When ordered Al0.75Ga0.25P (P-43m, No. 215) is calculated with DFT-PBE, the cell volume (8 atoms) is 166.9 Å³. When Y6MoSb2 (P-62m) is calculated with DFT-r2SCAN, the cell volume is 252.9 Å³ and the number of formula units Z is 1. When Al5Sr (P6/mmm, No. 191) is calculated with DFT-PBE, the cell volume is 126.2 Å³ and the number of formula units Z is 1. When Ru2PbCaO6 (Imm2, No. 44) is calculated with DFT-PBE, the cell volume is 243.6 Å³, the number of atoms in the cell is 20 and the volume per atom is 12.18 Å³. When MgTl2Cl4 (I-42m, No. 121) is calculated with r2SCAN+rVV10, the cell volume (14 atoms) is 398.0 Å³. When NpTi2O6 (C2/m) is calculated with DFT-r2SCAN, the cell volume is 223.6 Å³, the number of atoms in the cell is 18 and the volume per atom is 12.42 Å³. When CuAu-type GaCuS2 is calculated with MS0, the cell volume is 74.15 Å³ and the number of atoms in the cell is 4. When ordered AlP0.5As0.25Sb0.25 (R3m, No. 160) is calculated with DFT (LDA), the cell volume (hexagonal axes) is 541.3 Å³ and the number of atoms in the cell is 24. When WP (I41md) is calculated with PET-OMat-S (machine-learned potential), the cell volume (Z = 4) is 117.4 Å³ and the volume per atom is 14.68 Å³. We ran MACE-MPA-0 (machine-learned potential) on Al2Ag4La (I4/mmm, No. 139) and found that its cell volume (14 atoms) is 275.6 Å³. When Ni2MnIn (Fm-3m) is calculated with MS2, the cell volume (16 atoms) is 215.8 Å³. When PtCo5Ir2Ru2 (C2/m, No. 12) is calculated with DFT-PBEsol, the cell volume is 246.7 Å³ and the number of atoms in the cell is 20. We ran SevenNet-0 (machine-learned potential) on MoRbTeO6 (P-31c, No. 163) and found that its cell volume is 311.6 Å³, its number of formula units Z is 2 and its volume per atom is 17.31 Å³. We ran DFT-PBEsol on rhodochrosite (MnCO3) (R-3c) and found that its cell volume (hexagonal axes) is 302.6 Å³, its number of atoms in the cell is 30 and its volume per atom is 10.09 Å³. When GaAl7In2Au6Ca4 (I-42m, No. 121) is calculated with DFT-r2SCAN, the cell volume is 830.2 Å³, the number of formula units Z is 2 and the volume per atom is 20.76 Å³. We ran DFT-PBEsol on BiIn2Pd4Zr4Sb (I-4, No. 82) and found that its cell volume (Z = 2) is 510.0 Å³.